Compound  Space group  Method  Remark  Result
hexagonal Ba$_{3}$As$_{2}$P  P$\bar{6}$2m  PBEsol  -  unit cell volume (Z = 2) 405.6 Å³
hexagonal LaPd$_{3}$Ga$_{2}$  P6/mmm  r²SCAN  -  unit cell volume 109.7 Å³; number of atoms in the cell 6
monoclinic AgAl$_{5}$  C2/m  PBEsol  -  unit cell volume 198.2 Å³; number of atoms in the cell 12
cubic RbTe$_{2}$O$_{6}$  Fd$\bar{3}$m  r²SCAN  -  unit cell volume (Z = 8) 1120 Å³; volume per atom 15.55 Å³
orthorhombic ZrMoGe  Pnma  r²SCAN  -  unit cell volume 209.5 Å³; number of formula units Z 4; volume per atom 17.46 Å³
monoclinic CaBiBS$_{4}$  C2/m  r2SCAN+rVV10  -  cell volume V (28 atoms) 645.4 Å³
hexagonal Ba$_{3}$Sr  P$\bar{6}$m2  PBEsol  -  volume of the unit cell (4 atoms) 225.8 Å³
trigonal LaIrSbO$_{6}$  P312  MACE-MPA-0 (machine-learned potential)  -  unit-cell volume (Z = 1) 127.7 Å³
In2Al2As3Bi  Pmm2  PET-OMat-S (machine-learned potential)  -  unit-cell volume 229.7 Å³; number of formula units Z 1
orthorhombic LaWB$_{4}$  Cmmm  r2SCAN+rVV10  -  unit cell volume 277.0 Å³; number of formula units Z 4
monoclinic BiSbTe$_{3}$  Cm  PBEsol+D3(BJ)  -  unit cell volume 308.6 Å³; number of formula units Z 2
monoclinic Sc$_{4}$SiSeS$_{2}$  P2/m  PET-OMat-S (machine-learned potential)  -  conventional cell volume (8 atoms) 153.5 Å³
trigonal Cd$_{5}$MgSe$_{3}$Te$_{3}$  P3m1  PET-MAD-S 1.6+D3(BJ) (machine-learned potential)  -  cell volume 373.5 Å³; number of formula units Z 1
orthorhombic CsRb$_{4}$Br$_{5}$  Immm  r²SCAN  -  conventional cell volume (20 atoms) 861.1 Å³; volume per atom 43.06 Å³
Sc2PSbO8  Cmmm  r²SCAN  -  unit cell volume 256.0 Å³; number of atoms in the cell 24
Ag  Fm-3m  MS-B86bl  -  unit cell volume 68.75 Å³; number of atoms in the cell 4; volume per atom 17.19 Å³
monoclinic W$_{3}$MoS$_{4}$O$_{4}$  Pm  HSE06+D3(BJ)  -  cell volume (12 atoms) 166.4 Å³
rhombohedral AlV$_{3}$O$_{6}$  R3  r2SCAN+rVV10  -  cell volume V (hexagonal axes, Z = 3) 287.1 Å³; volume per atom 9.570 Å³
orthorhombic KCuZrTeSe$_{2}$  Cmcm  r²SCAN  -  volume of the unit cell 649.4 Å³; number of atoms in the cell 24
trigonal InAlSeS  P3m1  LDA  -  cell volume V 97.02 Å³; number of formula units Z 1
hexagonal NaLaPd$_{10}$  P6/mmm  SevenNet-l3i5 (machine-learned potential)  -  unit-cell volume (Z = 1) 224.4 Å³
monoclinic MnFe$_{3}$PtNi$_{3}$  Cm  PBEsol  not the ground state  unit cell volume 183.4 Å³; number of formula units Z 2
monoclinic TiAl  P2/m  PET-MAD-S 1.6 (machine-learned potential)  -  cell volume (Z = 3) 97.46 Å³
tetragonal MgAg$_{2}$PbSe$_{4}$  I$\bar{4}$2m  HSE06  -  cell volume 453.4 Å³; number of atoms in the cell 16; volume per atom 28.34 Å³
monoclinic KHgAuSnTe$_{4}$  C2  r²SCAN  -  unit cell volume (32 atoms) 1182 Å³; volume per atom 36.95 Å³
hexagonal WMo$_{3}$Te$_{8}$  P$\bar{6}$m2  LDA  -  cell volume (12 atoms) 292.6 Å³
rhombohedral La$_{3}$Y$_{2}$Se$_{6}$  R$\bar{3}$m  r2SCAN+rVV10  -  conventional cell volume (hexagonal axes, Z = 3) 932.9 Å³
BaCaPtAs2  Pmmn  r²SCAN  -  unit cell volume 250.0 Å³; number of atoms in the cell 10
HfSi  Cmmm  LAK  -  unit cell volume (4 atoms) 71.66 Å³
Ca2PbTiO6  R3  r²SCAN  -  cell volume V (hexagonal axes) 396.9 Å³; number of formula units Z 3
hexagonal GdIrSnH$_{2}$  P6$_{3}$/mmc  r²SCAN  -  unit cell volume 146.6 Å³; number of formula units Z 2
monoclinic KYP$_{2}$O$_{6}$  C2/c  r²SCAN  -  cell volume (40 atoms) 682.8 Å³